Compound	Space group	Functional	Remark	Result
Pb₂ZnI₆	P3̄1m	rev-vdW-DF2	-	conventional cell volume (Z = 1) 372.8 Å³
KMg₂Cd₂P₃	R3̄m	HSE	-	unit cell volume (hexagonal axes) 574.4 Å³; number of formula units Z 3
HgCN₂ (mercury(II) cyanamide)	P2₁/c	rev-vdW-DF2	-	conventional cell volume 251.8 Å³; number of formula units Z 4; volume per atom 15.74 Å³
Y₂ScRh₄Ge₃	P4̄m2	r²SCAN	-	cell volume V (Z = 1) 180.8 Å³
V₂OH₂F₂	C2/c	MACE-MPA-0 (machine-learned potential)	-	volume of the conventional unit cell 345.0 Å³; number of formula units Z 4
PNO2H6	C2/m	rev-vdW-DF2	doubtful	unit cell volume 172.9 Å³; number of formula units Z 2
Zr4AuGe	I422	r²SCAN+SOC	-	unit cell volume 247.5 Å³; number of formula units Z 2
Ra₂Ba₃Ge₃	Fmmm	r²SCAN	-	cell volume (Z = 8) 2537 Å³; volume per atom 39.64 Å³
Li2Sr3Bi3	Cmcm	r²SCAN+rVV10	-	cell volume (32 atoms) 991.4 Å³
Al3Sn2F17	P-1	r²SCAN	-	unit-cell volume 306.5 Å³; number of formula units Z 1
Mg3WN4	Pmn21	r²SCAN	-	volume of the conventional unit cell 205.4 Å³; number of formula units Z 2
CsBa2SnS4Cl	I4/mcm	r²SCAN+rVV10	-	cell volume V 1078 Å³; number of formula units Z 4
Ti3Mo2	I4/mmm	r²SCAN	-	volume of the unit cell (10 atoms) 162.1 Å³
K₁₀N₃Br	P6̄m2	PET-OMAD-S (machine-learned potential)	-	cell volume V 497.7 Å³; number of atoms in the cell 14
ordered Si₀.₅Sn₀.₅	P6̄m2	PET-MAD-S 1.6 (machine-learned potential)	-	unit-cell volume 109.3 Å³; number of atoms in the cell 4; volume per atom 27.32 Å³
Mn₂FeNi	Cm	MACE-MPA-0 (machine-learned potential)	-	volume of the conventional unit cell 87.17 Å³; number of formula units Z 2
Co3Pd2Si5	P4/mmm	r²SCAN+rVV10	-	unit cell volume 116.7 Å³; number of atoms in the cell 10
MoS₃ (molybdenum trisulphide)	P6₃	LC-ωPBE	-	cell volume V (8 atoms) 168.1 Å³; volume per atom 21.02 Å³
NaCoRuCl6	C2	r²SCAN+U	-	cell volume V (Z = 2) 410.4 Å³
IrAg	R3̄m	GGA-PBE	-	unit cell volume (hexagonal axes, 6 atoms) 95.05 Å³
Sc₃Hf₂B₄C₂H₂	R3̄m	r²SCAN	-	cell volume V (hexagonal axes) 413.0 Å³; number of atoms in the cell 39
CsBaHfTaO₆	Cmcm	r²SCAN	-	unit cell volume (Z = 4) 623.6 Å³; volume per atom 15.59 Å³
Zr₃MoRu₂	P4/mmm	PET-OMat-S (machine-learned potential)	-	conventional cell volume (Z = 1) 107.2 Å³
Ag₂PdO₂	Immm	LAK	-	unit cell volume 146.5 Å³; number of formula units Z 2; volume per atom 14.65 Å³